DFT results

r2SCAN meta-GGA run on YPdAl4 [Cmcm] finished: Y-site Vzz = 5.13 ×10²¹ V/m², yttrium electric field gradient (EFG) asymmetry parameter = 0.08, Pd-site Vzz = 3.58 ×10²¹ V/m², palladium electric field gradient (EFG) asymmetry parameter = 0.50, magnitude of CQ(Pd) = 57.1 MHz, highest ν_NQR(Pd) = 16.4 MHz
r2SCAN+U+rVV10 run on Mn3TiO8 [R-3m] finished: Mn-site Vzz = 2.52 ×10²¹ V/m², manganese electric field gradient (EFG) asymmetry parameter = 0.19, magnitude of CQ(Mn) = 20.1 MHz, highest ν_NQR(Mn) = 6.00 MHz, Ti-site Vzz = 5.87 ×10²¹ V/m², titanium electric field gradient (EFG) asymmetry parameter = 0.00
r2SCAN meta-GGA run on LaMg2Pd2Ga2 [R-3m] finished: Ga-site Vzz = 11.7 ×10²¹ V/m², gallium electric field gradient (EFG) asymmetry parameter = 0.00, magnitude of CQ(Ga) = 48.5 MHz, highest ν_NQR(Ga) = 24.3 MHz
r2SCAN meta-GGA run on V3Mo2Cr [Cmmm] finished: Cr-site Vzz = -0.65 ×10²¹ V/m², chromium electric field gradient (EFG) asymmetry parameter = 0.05, magnitude of CQ(Cr) = 2.37 MHz, highest ν_NQR(Cr) = 1.19 MHz
r2SCAN meta-GGA run on Co4SnS8 [F-43m] finished: Co-site Vzz = -1.23 ×10²¹ V/m², cobalt electric field gradient (EFG) asymmetry parameter = 0.00, magnitude of CQ(Co) = 12.5 MHz, highest ν_NQR(Co) = 2.67 MHz, Sn-site Vzz = 0.00 ×10²¹ V/m²
r2SCAN meta-GGA run on LaAgZnAl2 [I-4m2] finished: Zn-site Vzz = -2.49 ×10²¹ V/m², zinc electric field gradient (EFG) asymmetry parameter = 0.00, magnitude of CQ(Zn) = 7.33 MHz, highest ν_NQR(Zn) = 2.20 MHz, Al-site Vzz = 0.36 ×10²¹ V/m², aluminum electric field gradient (EFG) asymmetry parameter = 0.59
r2SCAN meta-GGA run on BaLa2O4 [Cmcm] finished: Ba-site Vzz = 7.85 ×10²¹ V/m², barium electric field gradient (EFG) asymmetry parameter = 0.56, magnitude of CQ(Ba) = 44.8 MHz, highest ν_NQR(Ba) = 23.5 MHz, La-site Vzz = 13.8 ×10²¹ V/m², lanthanum electric field gradient (EFG) asymmetry parameter = 0.97
r2SCAN meta-GGA run on Chevrel-phase PrMo6S8 finished: Mo-site Vzz = -3.39 ×10²¹ V/m², molybdenum electric field gradient (EFG) asymmetry parameter = 0.78, magnitude of CQ(Mo) = 1.81 MHz, highest ν_NQR(Mo) = 0.495 MHz
r2SCAN meta-GGA run on SrCuSbS3 [P21/m] finished: Sr-site Vzz = 1.92 ×10²¹ V/m², strontium electric field gradient (EFG) asymmetry parameter = 0.92, magnitude of CQ(Sr) = 14.1 MHz, highest ν_NQR(Sr) = 2.19 MHz, Cu-site Vzz = 1.55 ×10²¹ V/m², copper electric field gradient (EFG) asymmetry parameter = 0.52
r2SCAN+rVV10 run on Tl3AsS4 fangite finished: As-site Vzz = 1.44 ×10²¹ V/m², arsenic electric field gradient (EFG) asymmetry parameter = 0.22, magnitude of CQ(As) = 10.8 MHz, highest ν_NQR(As) = 5.45 MHz
r2SCAN meta-GGA run on BaSrAl2Si2 [P-3m1] finished: Si-site Vzz = 0.31 ×10²¹ V/m², silicon electric field gradient (EFG) asymmetry parameter = 0.00
r2SCAN meta-GGA run on SrAgZn2 [Pmn21] finished: Sr-site Vzz = -1.96 ×10²¹ V/m², strontium electric field gradient (EFG) asymmetry parameter = 0.65, magnitude of CQ(Sr) = 14.5 MHz, highest ν_NQR(Sr) = 2.33 MHz, Ag-site Vzz = 9.45 ×10²¹ V/m², silver electric field gradient (EFG) asymmetry parameter = 0.48